Q: What does GGA-PBEsol give for C2SiTa (space group P3m1) ((0001) in-plane biaxial strain of +1.6%, no out-of-plane cell relaxation)?
A: The DOS within ~0.4 eV of E_F is 0.329 states/eV per atom, the E_strained − E_unstrained is 9.282 meV per atom and the mean in-plane normal stress in the tension-positive convention is 7.501 GPa.

Q: What does r2SCAN+D3(BJ)-ATM give for In2Sc3Te6 (space group C2/m)?
A: The DOS within ~0.4 eV of E_F is 0.257 states/eV per atom.

Q: What does DFT-LDA give for SnGe8Pb3 (space group Pmm2)?
A: The DOS within ~0.4 eV of E_F is 0.140 states/eV per atom.

Task: estimate the LDA+SOC result for S2Se5TeZr4 (space group P3m1).
Answer: DOS within ~0.4 eV of E_F 0.218 states/eV per atom

Q: What does rev-vdW-DF2 give for LuSe5 (space group Cmcm) ((010) in-plane biaxial strain of +3%, no out-of-plane cell relaxation)?
A: The DOS within ~0.4 eV of E_F is 0.587 states/eV per atom, the E_strained − E_unstrained is 13.39 meV per atom and the mean in-plane normal stress in the tension-positive convention is 2.447 GPa.

Q: What does GGA-PBEsol give for H5MnSc (space group C2/c)?
A: The DOS within ~0.4 eV of E_F is 0.374 states/eV per atom.

Q: What does r²SCAN give for a substitutional Zn impurity at the Al site in Al2BaMg5 (space group Immm) (1 in every 16 substituted)?
A: The DOS within ~0.4 eV of E_F is 0.402 states/eV per atom.

Task: estimate the DFT-LDA result for PtSnSr (space group P213).
Answer: DOS within ~0.4 eV of E_F 0.407 states/eV per atom

Q: What does optB86b-vdW give for As substituting for Si in CaRhSi (space group P4/nmm) (1 in 8)?
A: The DOS within ~0.4 eV of E_F is 0.531 states/eV per atom.

Q: What does GGA-PBEsol give for a neutral N interstitial defect in Nb2P4TaW (space group Pmm2) (periodic cell with 32 atoms) (remark: doubtful: the average over energy may be far from the value at the Fermi level itself, and can even change the other way)?
A: The DOS within ~0.4 eV of E_F is 0.335 states/eV per atom.

Task: estimate the r²SCAN result for CGaTi3 (space group Pm-3m).
Answer: DOS within ~0.4 eV of E_F 0.629 states/eV per atom

Q: What does GAM give for CPb3 (space group P3m1)?
A: The DOS within ~0.4 eV of E_F is 0.419 states/eV per atom.

Q: What does rev-vdW-DF2 give for HfN5NbZr3 (space group R3m)?
A: The DOS within ~0.4 eV of E_F is 0.333 states/eV per atom.

Q: What does r²SCAN give for NiPt3Si8 (space group Pm-3m) ((110) in-plane biaxial strain of +2.4%, no out-of-plane cell relaxation)?
A: The DOS within ~0.4 eV of E_F is 0.295 states/eV per atom and the mean in-plane normal stress in the tension-positive convention is 7.284 GPa.

Q: What does HISS give for D022 niobium trialuminide?
A: The DOS within ~0.4 eV of E_F is 0.109 states/eV per atom and the frequency of the highest optical mode at Γ in the computed cell is 373.5 1/cm.

Task: estimate the GGA-PBEsol result for CGe3Si4 (space group P-4m2).
Answer: DOS within ~0.4 eV of E_F 0.117 states/eV per atom

Task: estimate the rVV10 result for a substitutional As impurity at the S site (site 1 of 2) in 4Hb-tantalum disulphide (1 in every 24 substituted).
Answer: DOS within ~0.4 eV of E_F 0.532 states/eV per atom

Task: estimate the GGA-PBEsol result for a neutral N interstitial defect in CaCuNiSi2 (space group I-4m2) (periodic cell with 25 atoms).
Answer: DOS within ~0.4 eV of E_F 0.393 states/eV per atom

Q: What does r2SCAN+rVV10 give for Cu4Pd (space group P42/m)?
A: The DOS within ~0.4 eV of E_F is 0.303 states/eV per atom.

Q: What does BEEF-vdW give for Sc3Co2In4 (space group P-6)?
A: The DOS within ~0.4 eV of E_F is 0.614 states/eV per atom, the near-E_F spin polarization is -12.22 % and the largest single-site spin moment (m_max) is 0.613 Bohr magnetons.

Q: What does r²SCAN give for cubic double perovskite Ba2CaO6Re?
A: The DOS within ~0.4 eV of E_F is 0.487 states/eV per atom.

Task: estimate the AM05 result for BCCo2Pt2Y4 (space group I4/mmm).
Answer: DOS within ~0.4 eV of E_F 0.613 states/eV per atom

Q: What does optB88-vdW give for Pt5S3Se5Te2 (space group P3m1)?
A: The DOS within ~0.4 eV of E_F is 0.281 states/eV per atom.

Q: What does HSE give for a neutral Ag vacancy in AgBa4Zn3 (space group Pmm2) (periodic cell with 32 atoms)?
A: The DOS within ~0.4 eV of E_F is 0.845 states/eV per atom.